Compound & Symmetry & Method & Result \\
\hline
ZrO₂(111) (Fm3̄m)/CaSO₄(100) (Cmcm) interface & - & r2SCAN+rVV10 & work of separation 0.86 J/m²; shortest distance across 2.18 Å; interface dipole -0.06 eV \\
Cu₇Se₂S₂ & No. 65 & r²SCAN & mean interband ε2 from 800 to 2500 nm 3.1 \\
Ti-Co compound Ti₇Co₆ & No. 166 & GGA-PBEsol & formation energy -0.38 eV per atom \\
calcium gold oxide CaAu₂O₄ & No. 88 & r²SCAN & vibrational free energy (50 K) 62 meV/atom; vibrational free energy (100 K) 61 meV/atom; vibrational free energy (200 K) 50 meV/atom; vibrational free energy (298 K) 32 meV/atom; vibrational free energy (600 K) -61 meV/atom; vibrational free energy (1000 K) -240 meV/atom \\